Ni3Co4Al (P4/mmm) by SCAN (remark: another spin order may be lower) => magnetic moment 8.57 μB per formula unit
Mn4C3O (R-3m) by r2SCAN meta-GGA (remark: another spin order may be lower) => total spin moment per formula unit 12.18 μB
BaSiSe3 (Pnma) by r2SCAN meta-GGA => total magnetic moment per formula unit 0.00 μB
Mg2RhAg (Fm-3m) by DFT (PBEsol) => magnetic moment 0.00 μB per formula unit
NbNiAs2 (Pnma) by r2SCAN meta-GGA => total magnetic moment per formula unit 0.00 μB
InSb2Te4 (R-3m) by r2SCAN meta-GGA => total spin moment per formula unit 0.00 μB
Lu3Hf3TaO13 (R3) by r2SCANh => total spin moment 0.00 μB/formula unit
Cs2RbVCl6 (Fm-3m) by r2SCAN+U => magnetic moment 2.0 μB per formula unit